DFT results

- CaMo(BO3)2 in C2/c: r²SCAN+U shifted to the HSE06 gap calculated absorption edge offset above Eg 0.07 eV, E_onset (direct absorption, α = 10/μm) 3.55 eV, α at 589 nm (direct transitions only) 0.00 per μm, maximum theoretical PV efficiency for a 0.5-micrometer-thick absorber (direct absorption only) 9.2 %
- Sn3MgTe4 in P4/mmm, No. 123: r²SCAN+rVV10 average frequency weighted by the Mg partial VDOS 132 cm-1, average frequency weighted by the Sn partial VDOS 76 cm-1, average frequency weighted by the Te partial VDOS 84 cm-1
- PdNiCa3 in P21/m, No. 11: r²SCAN (remark: metallic, and in good metals electrons carry most of the heat) K/μ 2.47, longitudinal acoustic velocity 4.11 km/s, shear wave velocity 2.11 km/s, average sound speed v_avg 2.36 km/s, ΘD 241 K, κ_min 0.54 W/m·K
- Nb2Pb3O8 in R-3m, No. 166: r²SCAN enthalpy of formation -2.1 eV/atom
- La2KTe3 in P63/mmc, No. 194: r²SCAN+rVV10 atomic volume 37 Å^3/atom
- Na2Nb4O19Se4 in P-1, No. 2: r²SCAN K0 61 GPa
- Li4TmY3Se8 in R-3m: r²SCAN me* in the ab plane 0.48 m₀, electron effective mass along c 0.62 m₀
- Al4InCuSe8 in C2, No. 5: r²SCAN ε(0) 9